1. ZnF2 [P-3m1]: r2SCAN+rVV10 cell volume (3 atoms) 35.34 Å³
2. RhPtAl2 [Pmmm]: r2SCAN+SOC cell volume V (Z = 1) 55.17 Å³
3. LiCa4B3N6 [Im-3m]: r²SCAN conventional cell volume (28 atoms) 355.6 Å³
4. Pb2Cu(BO3)2 [P2_1/c]: r²SCAN volume of the unit cell (Z = 2) 279.0 Å³
5. Ti7RuS24 [Cm]: r2SCAN+rVV10 unit-cell volume (Z = 2) 1195 Å³, volume per atom 18.67 Å³
6. NbTa2Si6 [C222]: PBEsol volume of the conventional unit cell 258.0 Å³, number of formula units Z 2
7. InGaAl4N2P4 [Cm]: HSE06 cell volume 419.0 Å³, number of atoms in the cell 24, volume per atom 17.46 Å³
8. CoPt3 [Pm-3m]: AM05 unit cell volume 55.88 Å³, number of atoms in the cell 4, volume per atom 13.97 Å³
9. KPd2P2 [I4/mmm]: PET-MAD-S 1.6 (machine-learned potential) cell volume V (10 atoms) 212.5 Å³
10. Lu4SnGe2O12 [Cm]: HSE06 unit-cell volume (38 atoms) 449.2 Å³
11. Ge4SSeTe2 [Pm]: rev-vdW-DF2 volume of the conventional unit cell 203.7 Å³, number of formula units Z 1
12. zircon-type ScPO4 [I41/amd]: PBEsol conventional cell volume 250.9 Å³, number of formula units Z 4
13. Mg8Pt4B [Fd-3m]: r²SCAN unit-cell volume (104 atoms) 1835 Å³
14. SrMnTeO6 [P312]: r²SCAN conventional cell volume 121.0 Å³, number of formula units Z 1, volume per atom 13.45 Å³
15. Nb3Au [Pm-3n]: SevenNet-l3i5 (machine-learned potential) unit cell volume 145.3 Å³, number of atoms in the cell 8
16. Ti4AuGa3 [P4/mmm]: r²SCAN conventional cell volume 126.0 Å³, number of formula units Z 1
17. MgS [P6_3mc]: PET-MAD-S 1.6+D3(BJ) (machine-learned potential) unit cell volume (8 atoms) 178.8 Å³
18. infinite-layer BaCuO2: HSE06 volume of the unit cell (4 atoms) 60.26 Å³
19. Sn7C [Pmm2]: HSE06 cell volume 234.6 Å³, number of formula units Z 1
20. Cu2NiAl [Pmmn]: r²SCAN unit-cell volume (8 atoms) 93.04 Å³
21. RbCrVCl6 [P-31c]: r²SCAN unit cell volume (18 atoms) 505.4 Å³
22. KCdBiCl6 [P312]: PET-OMAD-S (machine-learned potential) unit cell volume 278.7 Å³, number of formula units Z 1
23. MgPbBi2 [P4/mmm]: LDA volume of the unit cell 110.0 Å³, number of atoms in the cell 4
24. La2Co2PbSi [P4mm]: MACE-MPA-0 (machine-learned potential) unit-cell volume 135.4 Å³, number of atoms in the cell 6
25. YSc2Al3N6 [Cm]: PET-MAD-S 1.6 (machine-learned potential) unit cell volume 254.2 Å³, number of formula units Z 2
26. Co5CuGa4 [P4/mmm]: PBEsol volume of the conventional unit cell (10 atoms) 113.1 Å³
27. TiMoTeSeS2 [P-3m1]: rev-vdW-DF2 unit-cell volume 250.7 Å³, number of atoms in the cell 12, volume per atom 20.89 Å³
28. Na2Li2PbO4 [C2]: r²SCAN unit-cell volume 598.3 Å³, number of atoms in the cell 54
29. MgPt2In [I4/mmm]: LDA unit cell volume (8 atoms) 127.5 Å³
30. Ag2CdGeS4 [I-4]: PET-OMat-S (machine-learned potential) unit cell volume 378.6 Å³, number of atoms in the cell 16
31. Sc4AlC2Sb [P-6m2]: r²SCAN cell volume 142.6 Å³, number of atoms in the cell 8, volume per atom 17.83 Å³
32. Hf2Ta2CN3 [Cmmm]: MACE-MPA-0 (machine-learned potential) conventional cell volume 183.2 Å³, number of formula units Z 2